Computed values

Pd13Ga5 (C2/m) by DFT-r2SCAN → elastic stiffness C11 252 GPa, elastic stiffness C12 152 GPa, elastic stiffness C13 115 GPa, elastic stiffness C22 245 GPa, elastic stiffness C23 140 GPa, elastic stiffness C33 223 GPa
CaV2O4 (P21/m) by r²SCAN+U → elastic stiffness C44 36.3 GPa, elastic stiffness C55 87.3 GPa, elastic stiffness C66 49.7 GPa, elastic stiffness C15 15.0 GPa, elastic stiffness C25 -4.8 GPa, elastic stiffness C35 1.9 GPa
Rb3NiF7 (P4/mbm) by r²SCAN+U → elastic stiffness C11 36.8 GPa, elastic stiffness C12 29.4 GPa, elastic stiffness C13 22.5 GPa, elastic stiffness C33 61.6 GPa, elastic stiffness C44 20.4 GPa, elastic stiffness C66 20.7 GPa
Co5Zn2SiB2 (P4/mbm) by DFT-r2SCAN → elastic stiffness C11 373 GPa, elastic stiffness C12 169 GPa, elastic stiffness C13 156 GPa, elastic stiffness C33 441 GPa, elastic stiffness C44 143 GPa, elastic stiffness C66 106 GPa
FeOTe (Pmma) by r²SCAN+rVV10 → elastic stiffness C11 184 GPa, elastic stiffness C12 18.9 GPa, elastic stiffness C13 178 GPa, elastic stiffness C22 129 GPa, elastic stiffness C23 29.8 GPa, elastic stiffness C33 279 GPa
CaY4Bi5 (Immm) by r²SCAN+rVV10 → elastic stiffness C44 17.0 GPa, elastic stiffness C55 55.6 GPa, elastic stiffness C66 17.0 GPa
Sc4Ni2PtZn (R-3m) by DFT-r2SCAN → elastic stiffness C11 177 GPa, elastic stiffness C12 85.0 GPa, elastic stiffness C13 76.4 GPa, elastic stiffness C33 182 GPa, elastic stiffness C44 40.0 GPa, elastic stiffness C14 -10.3 GPa
WCoSi (Pnma) by DFT-r2SCAN → elastic stiffness C44 157 GPa, elastic stiffness C55 135 GPa, elastic stiffness C66 179 GPa
Y3IrAg2In3 (P-62m) by DFT-r2SCAN → elastic stiffness C11 136 GPa, elastic stiffness C12 64.2 GPa, elastic stiffness C13 71.5 GPa, elastic stiffness C33 97.5 GPa, elastic stiffness C44 45.8 GPa
Ba(O2)3 (C2/c) by DFT-r2SCAN → elastic stiffness C11 37.6 GPa, elastic stiffness C12 17.6 GPa, elastic stiffness C13 21.7 GPa, elastic stiffness C22 26.4 GPa, elastic stiffness C23 21.7 GPa, elastic stiffness C33 51.6 GPa
PdSi3P2 (P1) by DFT-r2SCAN → elastic stiffness C44 77.1 GPa, elastic stiffness C55 111 GPa, elastic stiffness C66 97.3 GPa, elastic stiffness C14 10.3 GPa, elastic stiffness C15 4.3 GPa, elastic stiffness C16 -13.2 GPa
Y2CrTiO6 (P21/c) by r²SCAN+U → elastic stiffness C11 299 GPa, elastic stiffness C12 159 GPa, elastic stiffness C13 121 GPa, elastic stiffness C22 337 GPa, elastic stiffness C23 149 GPa, elastic stiffness C33 313 GPa
CoPd2Se2 (Ibam) by DFT-r2SCAN → elastic stiffness C44 44.5 GPa, elastic stiffness C55 40.5 GPa, elastic stiffness C66 44.2 GPa
Cr2VSe4 (C2/m) by DFT-r2SCAN → elastic stiffness C11 114 GPa, elastic stiffness C12 37.4 GPa, elastic stiffness C13 32.2 GPa, elastic stiffness C22 127 GPa, elastic stiffness C23 45.3 GPa, elastic stiffness C33 136 GPa
Zr3WN6 (Cmc21) by DFT-r2SCAN → elastic stiffness C11 385 GPa, elastic stiffness C12 94.4 GPa, elastic stiffness C13 105 GPa, elastic stiffness C22 290 GPa, elastic stiffness C23 107 GPa, elastic stiffness C33 437 GPa
ErCu(TeO3)2Br (P21/c) by DFT-r2SCAN → elastic stiffness C44 27.1 GPa, elastic stiffness C55 26.9 GPa, elastic stiffness C66 41.6 GPa, elastic stiffness C15 7.8 GPa, elastic stiffness C25 -9.5 GPa, elastic stiffness C35 3.2 GPa